First-principles data

With r²SCAN+U, we obtain for Ba2V3O9H (P21/m) a T_MF of 46 K, a Curie-Weiss temperature θ_CW of -46 K, a magnon bandwidth W of 12 meV and a highest magnon speed of 5.6 km s⁻¹. Calculations on TiAgF6 (C2/m) with r²SCAN+rVV10 yield a T_MF of 27 K, a Curie-Weiss temperature θ_CW of -24 K, a magnon bandwidth W of 15 meV, a highest magnon speed of 11 km s⁻¹ and a min. magnon speed of 0.98 km s⁻¹. With r²SCAN, we obtain for Cr2ZnSe2S2 (F-43m) a T_MF of 200 K, a Curie-Weiss temperature θ_CW of 61 K, a magnon bandwidth W of 50 meV and a highest magnon speed of 8.6 km s⁻¹. With r²SCAN, we obtain for Ga4Ti2Lu (I4/mmm) a T_MF of 322 K, a Curie-Weiss temperature θ_CW of 267 K and a magnon bandwidth W of 358 meV. With r²SCAN, we obtain for Al3AgTi2 (R-3m) a T_MF of 337 K, a Curie-Weiss temperature θ_CW of 337 K and a magnon bandwidth W of 306 meV. Calculations on Ba2GdInSe5 (Cmc21) with r²SCAN+rVV10 yield a T_MF of 3.8 K and a Curie-Weiss temperature θ_CW of -4.2 K. Calculations on Ca2CoB2O6 (C2/m) with r²SCAN+U yield a T_MF of 26 K, a Curie-Weiss temperature θ_CW of -23 K, a magnon bandwidth W of 4.6 meV and a highest magnon speed of 3.1 km s⁻¹. Calculations on IrMnCl6 (C2) with r²SCAN yield a T_MF of 128 K, a Curie-Weiss temperature θ_CW of 128 K and a magnon bandwidth W of 24 meV.